First-principles data

HSE06 gives In3Al2Sb2As3 (R3m) (-1% uniaxial strain along [1-100]) a theoretical smallest valence-to-conduction band gap at the same k-point of 0.186 eV, a strain-induced change in total energy of 0.826 meV/atom and an axial stress under uniaxial loading (tensile positive) of -0.871 GPa.
r2SCAN gives PdAuGa2 (P2_1/m) a total DOS at the Fermi energy calculated with SOC of 0.28 per eV per atom.
PBEsol+SOC predicts that SrHfNiAs2 (I-4m2) has a theoretical energy band gap of 0.0 eV.
r²SCAN+rVV10 gives Ag2PoSe3 (C2/c) a mean Bader basin volume V_Bader of Ag of 19.2 Å3, a mean Bader basin volume V_Bader of Po of 23.9 Å3 and a mean Bader basin volume V_Bader of Se of 25.6 Å3.
PET-MAD-S 1.6 (machine-learned potential) predicts that Pd6AgAu3Sn2 (Cm) has a lowest zone-center optical phonon frequency (negative if imaginary) of 54.11 cm^-1.
r2SCAN predicts that IrFe8 (I4/mmm) (remark: doubtful: it relaxed to a cell whose proportions differ from the given one's by over 8%) has a net magnetization of 2.6 μB per atom.
r2SCAN predicts that LiTlZrF6 (P-31c) has a theoretical lowest direct bandgap of 6.08 eV and a theoretical band gap in the presence of spin-orbit coupling of 5.61 eV.
r2SCAN gives Hf2CuGa2 (C2/m) an interband part of Im ε(ω) at a photon energy of 3 eV of 11 and an interband part of Im ε(ω) at a photon energy of 5 eV of 11.
LDA predicts that Cs3Li3P2 (R-3m) (fixed Cs3Li3As2 cell) has a lowest zone-center optical phonon frequency (negative if imaginary) of 33.32 cm^-1.
r2SCAN gives Sc4NiGa (C2/c) a ⟨q_Bader⟩(Sc) of 1.21 e, a ⟨q_Bader⟩(Ni) of -2.28 e and a ⟨q_Bader⟩(Ga) of -2.55 e.
r2SCAN gives MgRh4Sn3 (I4/mmm) a cell volume per atom of 16 A^3/atom.
HSE06 + SOC gives valence-band holes in Hg4BeSe5 (I-4) a 300 K Seebeck coefficient when doped to 1e+18 carriers per cubic centimeter of 478 μV K⁻¹, a 300 K Seebeck coefficient when doped to 1e+19 carriers per cubic centimeter of 286 μV K⁻¹, a 300 K Seebeck coefficient when doped to 1e+20 carriers per cubic centimeter of 122 μV K⁻¹ and a 300 K Seebeck coefficient when doped to 1e+21 carriers per cubic centimeter of 44 μV K⁻¹.
r2SCAN gives Ba3Sc2O5Te (P4/mmm) (at a temperature of 600 K) a phonon thermal conductivity along the a axis of 2.4 W/m·K, a lattice thermal conductivity κl in the b direction of 2.4 W/m·K and a κ_lat (c axis) of 1.2 W/m·K.
r2SCAN predicts that hafnium dodecaboride (Fm-3m) has a SC gap of 1.0 meV, a relative width of the superconducting gap distribution of 15 %, a superconducting London penetration depth of 41 nm, a ξ of 120 nm, a phonon-enhanced Sommerfeld coefficient of 5.6 mJ/(K² mol of formula units) and a spin-summed density of states at the Fermi energy of 0.09 per eV per atom.
r2SCAN gives Sr2MgIn3Al4 (P-4m2) a mean Bader basin volume V_Bader of Sr of 21.0 Å3, a mean Bader basin volume V_Bader of Mg of 8.3 Å3, a mean Bader basin volume V_Bader of In of 34.8 Å3 and a mean Bader basin volume V_Bader of Al of 24.0 Å3.
r2SCAN gives La3PN5 (I4/mcm) a number of electrons in occupied 2p states per N atom of 4.0 and a mean energy of the filled nitrogen 2p states measured from the Fermi level of -2.26 eV.
PBEsol+DMFT predicts that Ti5Sn (Cmmm) has a theoretical energy band gap of 0.0 eV.
r2SCAN predicts that LaAuGa5 (P4/mmm) has an interband part of Im ε(ω) at a photon energy of 0.5 eV of 75, an interband part of Im ε(ω) at a photon energy of 0.75 eV of 57, an interband part of Im ε(ω) at a photon energy of 1 eV of 51, an interband part of Im ε(ω) at a photon energy of 1.25 eV of 34, an interband part of Im ε(ω) at a photon energy of 1.5 eV of 29 and an interband part of Im ε(ω) at a photon energy of 2 eV of 31.
r2SCAN predicts that Ba3Sn (P6_3/m) has a Ba 5d projected DOS at the Fermi level (states/eV per Ba atom) of 0.65, a Sn 5s projected DOS at the Fermi level (states/eV per Sn atom) of 0.005 and a Sn 5p projected DOS at the Fermi level (states/eV per Sn atom) of 0.086.
PBEsol gives TaNiPt (Amm2) ((1,1) superlattice) an electronic density of states near the Fermi level (within about 0.4 eV) of 0.504 states/eV per atom.
r²SCAN + SOC predicts that Ag8SF6 (R-3) (remark: The undoped crystal's own electrons and holes change the coefficient by 10 μV/K or more up to 10¹⁸ per cm³ at 300 K, up to 10²⁰ at 600 K and up to 10²⁰ at 900 K, and the second set's often at heavier doping and lower temperature too. Those values, of which some even have their sign reversed, hang on the gap, and on giving electrons and holes the same relaxation time. r2SCAN usually makes a gap too narrow. HSE06 gives these bands a gap of 1.08 eV) has an intrinsic thermopower at 300 K of -290 μV K⁻¹, an intrinsic thermopower at 600 K of -173 μV K⁻¹ and an intrinsic thermopower at 900 K of -144 μV K⁻¹.
HISS+SOC gives Lu2AsBi (R-3m) a lowest zone-center optical phonon frequency (negative if imaginary) of 86.21 cm^-1.
r²SCAN+rVV10 predicts that C20H26N4O6S2 (P-1) has an energy offset between the first and second valence bands of 0.12 eV.
r²SCAN+rVV10 with HSE06 band edges predicts that CaAl4O7(100) (C2/c) grown on GaAs(100) (F-43m) has a valence-band edge of CaAl4O7 above that of GaAs of -3.19 eV and a conduction-band edge of CaAl4O7 above that of GaAs of 1.39 eV.
r2SCAN gives BaCaBiSbO6 (P222) a net magnetization of 0.0 μB per atom.
r²SCAN shifted to the HSE06 gap gives Na3YCr2S6 (C2/m) a refractive index n (λ → ∞) of 2.42, an electronic dielectric constant of 5.87, a real part of the complex refractive index at 589 nm of 2.62, a zero-frequency electronic birefringence Δn(0) of 0.201, a birefringence (λ = 589 nm) of 0.286 and an Abbe coefficient of 7.7.
r2SCAN gives RbBa2OsO5 (Immm) an Os-projected spin moment magnitude from a calculation with spin-orbit coupling of 1.20 μ_B.
TM gives Ag incorporated on the Mo sublattice (Ag_{Mo}) in β-molybdenum diboride (sublattice concentration 1/8) an electronic density of states near the Fermi level (within about 0.4 eV) of 0.319 states/eV per atom.
r2SCAN predicts that TiCo6Ga5 (Cmmm) has a free-carrier plasma frequency of 3.75 eV, a root-mean-square Fermi velocity of 4.83 ×10⁵ m/s, an interconnect figure of merit ρλ of 17.3 ×10⁻¹⁶ Ω m², a minimum unscreened plasma frequency of 2.07 eV, a highest plasma frequency ωp in any direction of 4.55 eV and a resistivity–mean free path product along the best axis of 11.8 ×10⁻¹⁶ Ω m².
r²SCAN+rVV10 gives LaCuOSe(100) (P4/nmm) on top of Ga2O3(100) (C2/m) a work of separation of 0.746 J/m^2, a shortest nearest-neighbour distance across the interface of 2.00 Å and a potential step due to the interface dipole of -0.817 eV.
r²SCAN+rVV10 with HSE06 band edges gives I vacancy in ScI3 (R-3) (in the growth that favours it most) a formation energy (charge +1, Fermi level at VBM) of -1.21 eV, a formation energy (charge 0, Fermi level at VBM) of 1.09 eV and a formation energy (charge -1, Fermi level at VBM) of 3.73 eV.
HSE06 predicts that the B-Sc pair (B_{C}–Sc_{Si}) in 4H-carborundum (remark: B_C–Sc_Si(+3) can rearrange into a lower defect; B_C–Sc_Si(+3) has rearranged away from the named sites; B_C–Sc_Si can rearrange into a lower defect) has a metastable (2+/3+) charge transition level above the VBM of 0.29 eV and a metastable (2+/3+) charge transition level below the CBM of 2.85 eV.